1. CsAg2I3 (space group P-4m2): r²SCAN+rVV10 shear modulus 6 GPa, Young's modulus 17 GPa
2. C18H12N2S2 (space group P-1), at 8 GPa: BEEF-vdW (remark: doubtful: the cell isn't fully relaxed) volume 8 Å³/atom